{"compound": "LaMnTiSi2", "space_group": "I-4m2", "method": "r2SCAN meta-GGA", "remark": "doubtful", "unit cell volume (Z = 2) [Å³]": 192.1}
{"compound": "TlRhCs2H6", "space_group": "Fm-3m, #225", "method": "r²SCAN+rVV10", "unit cell volume (40 atoms) [Å³]": 653.2}
{"compound": "WTiC", "space_group": "P3m1, #156", "method": "DFT (PBEsol)", "unit cell volume (3 atoms) [Å³]": 36.89, "volume per atom [Å³]": 12.30}
{"compound": "Sn4Cu3Au", "space_group": "P2/m, #10", "method": "vdW-DF-cx", "volume of the conventional unit cell (Z = 1) [Å³]": 160.2, "volume per atom [Å³]": 20.02}
{"compound": "BiGaInCoLa", "space_group": "P1, #1", "method": "PET-OMat-S (machine-learned potential)", "unit cell volume [Å³]": 377.4, "number of formula units Z": 3, "volume per atom [Å³]": 25.16}
{"compound": "HgZnCd2Be2S6", "space_group": "Cm, #8", "method": "MACE-MPA-0 (machine-learned potential)", "unit cell volume [Å³]": 508.5, "number of formula units Z": 2, "volume per atom [Å³]": 21.19}
{"compound": "Cu3Ti3Sb4", "space_group": "P4/mmm, #123", "method": "r²SCAN+rVV10", "unit cell volume (10 atoms) [Å³]": 184.4}
{"compound": "Ni2MoTiSi4", "space_group": "P2/m, #10", "method": "MACE-MPA-0 (machine-learned potential)", "unit cell volume (8 atoms) [Å³]": 105.7}